Ti5Mn4SnH4 (Cmmm) by DFT-r2SCAN -> conventional cell volume (28 atoms) 342.2 Å³
tetragonal Al2Ti3La3C2 (No. 99) by r²SCAN+D3(BJ) -> volume of the unit cell (10 atoms) 197.7 Å³, volume per atom 19.77 Å³
monoclinic Cu3BiCs2F11 (No. 8) by r²SCAN+U -> unit cell volume 584.1 Å³, number of atoms in the cell 34
orthorhombic TiWO4 (No. 47) by vdW-DF2 -> volume of the conventional unit cell 139.7 Å³, number of formula units Z 2
triclinic LiSi3BO8 (No. 1) by DFT-r2SCAN -> cell volume 147.7 Å³, number of formula units Z 1
LaBi (I4/mmm) by optB86b-vdW -> cell volume V (Z = 4) 334.3 Å³
orthorhombic ordered In0.75Ga0.25Sn (No. 65) by DFT-r2SCAN -> unit cell volume (16 atoms) 415.6 Å³, volume per atom 25.97 Å³
Ir16Si15As (Cm) by DFT-r2SCAN -> cell volume 915.2 Å³, number of formula units Z 2
PdRuGeSi (Pmn21) by DFT-PBE -> cell volume 119.3 Å³, number of atoms in the cell 8, volume per atom 14.91 Å³
ZnCrMnO4 (C2/c) by PBE+U -> unit cell volume 308.8 Å³, number of atoms in the cell 28, volume per atom 11.03 Å³
tetragonal Al4PtRh3 (No. 123) by DFT-PBEsol -> unit cell volume (8 atoms) 107.6 Å³
tetragonal Pt6MoNb (No. 123) by DFT-PBEsol -> unit-cell volume (Z = 1) 122.1 Å³
trigonal Mg2CaN2 (No. 164) by r²SCAN+rVV10 -> conventional cell volume (Z = 1) 64.90 Å³, volume per atom 12.98 Å³
tetragonal AgK2AsCl6 (No. 87) by r²SCAN+rVV10 -> volume of the conventional unit cell 515.8 Å³, number of atoms in the cell 20
rhombohedral ordered Cd0.25Mg0.75S0.75Se0.25 (No. 160) by r²SCAN+rVV10 -> unit cell volume (hexagonal axes, 24 atoms) 573.2 Å³, volume per atom 23.88 Å³
orthorhombic ordered Mg0.25Cd0.75S0.5Te0.5 (No. 38) by DFT (LDA) -> unit cell volume 453.7 Å³, number of atoms in the cell 16
tetragonal LiAsH2 (No. 113) by DFT-r2SCAN -> unit cell volume 121.8 Å³, number of atoms in the cell 8
tetragonal Zr3As (No. 86) by DFT-r2SCAN -> unit cell volume 664.6 Å³, number of formula units Z 8, volume per atom 20.77 Å³
orthorhombic In2Ga3As4Sb (No. 44) by DFT-HSE06 -> unit cell volume 525.3 Å³, number of formula units Z 2
rhombohedral In3MgCa2Sr2 (No. 160) by PET-OMat-S (machine-learned potential) -> unit cell volume (hexagonal axes) 762.2 Å³, number of atoms in the cell 24, volume per atom 31.76 Å³
tetragonal TaCs2OCl5 (No. 107) by DFT-r2SCAN -> unit cell volume 545.9 Å³, number of formula units Z 2
rhombohedral TiHfCN (No. 160) by r²SCAN+rVV10 -> volume of the conventional unit cell (hexagonal axes) 130.9 Å³, number of atoms in the cell 12
triclinic NbInBiTe5 (No. 2) by r²SCAN+rVV10 -> unit cell volume 2127 Å³, number of formula units Z 8, volume per atom 33.24 Å³
MnTiO(PO4) (C2/c) by DFT-r2SCAN -> unit cell volume 372.5 Å³, number of atoms in the cell 32
rhombohedral SrGeF (No. 166) by DFT (LDA) -> conventional cell volume (hexagonal axes, Z = 6) 354.6 Å³
rhombohedral Ta2C (No. 166) by DFT (LDA) -> cell volume V (hexagonal axes) 121.8 Å³, number of atoms in the cell 9
BiAlTeO6 (P312) by DFT-r2SCAN -> unit-cell volume 112.0 Å³, number of atoms in the cell 9
Ca6SSe3Te2 (C2/m) by DFT-HSE06 -> unit cell volume (24 atoms) 667.8 Å³
trigonal TiAg2N2 (No. 164) by GAM -> volume of the unit cell (Z = 1) 67.35 Å³
rhombohedral SrBa2B2O6 (No. 166) by DFT-PBEsol -> unit cell volume (hexagonal axes) 484.7 Å³, number of formula units Z 3
rhombohedral LaNaTe2 (No. 160) by DFT-PBEsol -> cell volume (hexagonal axes, 12 atoms) 413.3 Å³
monoclinic Sn4Ni3 (No. 12) by DFT-PBE -> unit cell volume (14 atoms) 256.9 Å³, volume per atom 18.35 Å³